Calculated properties

compound, symmetry, theory, remark, result
BiPb2Te4Tl, "P4/mmm, #123", r2SCAN+rVV10, -, volume of the conventional unit cell (Z = 1) 268.6 Å³; volume per atom 33.57 Å³
cubic boron arsenide, -, r2SCAN+rVV10, -, volume of the unit cell (Z = 4) 109.0 Å³
ZrTlAlAs2, P-4m2, PBE, -, conventional cell volume (Z = 1) 140.2 Å³
Ca4Pb3Tl, "P4/mmm, #123", r2SCAN, -, unit cell volume (Z = 1) 238.1 Å³
AgAu3Ta6, "Amm2, #38", PBEsol, doubtful: it relaxed to a cell whose proportions differ from the given one's by over 8%, unit cell volume (20 atoms) 344.0 Å³; volume per atom 17.20 Å³
AsAu2Cs4P, "Amm2, #38", PBEsol, -, volume of the unit cell 546.6 Å³; number of formula units Z 2; volume per atom 34.17 Å³
arsenic selenide (As2Se3), "C2/m, #12", r2SCAN+rVV10, -, unit cell volume 483.6 Å³; number of formula units Z 4
NbV, "Fd-3m, #227", r2SCAN, -, unit cell volume (16 atoms) 252.4 Å³
Mn4AlB5, Cmcm, r2SCAN, -, unit cell volume 351.6 Å³; number of atoms in the cell 40; volume per atom 8.790 Å³
F6GeIn, "R-3, #148", r2SCAN+rVV10, -, unit cell volume (hexagonal axes) 654.2 Å³; number of atoms in the cell 48
ordered Ta0.5Nb0.5S4, "P422, #89", WC, -, unit cell volume 183.1 Å³; number of atoms in the cell 10
Bi2GaHf3Zr3, "P-62m, #189", PBEsol, -, unit-cell volume 195.8 Å³; number of atoms in the cell 9; volume per atom 21.76 Å³
CsCeP2S6, P21/c, r2SCAN+rVV10, -, volume of the unit cell (40 atoms) 1036 Å³
NaLi7, Fm-3m, r2SCAN, -, volume of the conventional unit cell 737.9 Å³; number of formula units Z 4; volume per atom 23.06 Å³
ordered Zn0.75Hg0.25S0.25Se0.75, "Pm, #6", PET-OMAD-S (machine-learned potential), -, volume of the conventional unit cell (8 atoms) 184.0 Å³
zinc selenide (ZnSe), "P4/nmm, #129", PBE+D3(BJ), -, unit cell volume (Z = 2) 85.55 Å³
Hg2MgTe4Zn, "R3m, #160", r2SCAN, -, volume of the conventional unit cell (hexagonal axes) 799.5 Å³; number of formula units Z 3
ordered MgS0.25Se0.5Te0.25, "R3m, #160", PBEsol, -, "cell volume (hexagonal axes, 24 atoms) 644.2 Å³"
Hf2O6Zr, "P4_2/mnm, #136", r2SCAN, -, cell volume (Z = 2) 227.9 Å³
N2P2Th3, "R-3m, #166", r2SCAN, -, "unit-cell volume (hexagonal axes, 21 atoms) 454.6 Å³; volume per atom 21.65 Å³"
CuAg3Zn2Ge2Se8, C2, PET-OMat-S (machine-learned potential), -, cell volume V 797.2 Å³; number of atoms in the cell 32
Ge3PtSr, "I4mm, #107", HSE06, -, cell volume V 205.4 Å³; number of atoms in the cell 10
Au3Ba2Si, "Pmm2, #25", r2SCAN, -, unit cell volume (Z = 1) 167.2 Å³
alpha-calcium fluoride, -, r2SCAN, -, unit cell volume (12 atoms) 160.9 Å³
As2CrTa, "P-3m1, #164", HSEsol, -, unit cell volume (Z = 1) 67.72 Å³
ZnO2, Pa-3, r2SCAN+D4, -, unit cell volume (12 atoms) 114.7 Å³; volume per atom 9.559 Å³
orthorhombic perovskite potassium niobate, -, PBE, -, unit-cell volume 134.3 Å³; number of atoms in the cell 10
Mo5Ta3, "P4mm, #99", r2SCAN, -, unit cell volume 131.5 Å³; number of atoms in the cell 8
NbS8Se2Sn4, "P3m1, #156", r2SCAN+rVV10, -, unit-cell volume 343.6 Å³; number of atoms in the cell 15; volume per atom 22.91 Å³
AlMg14Sb, "P-6m2, #187", SevenNet-l3i5 (machine-learned potential), -, volume of the conventional unit cell (16 atoms) 360.5 Å³
O4RuV, "Cmmm, #65", r2SCAN, -, cell volume V 119.8 Å³; number of formula units Z 2
stannite copper cadmium tin selenide, -, r2SCAN, -, volume of the unit cell 393.4 Å³; number of atoms in the cell 16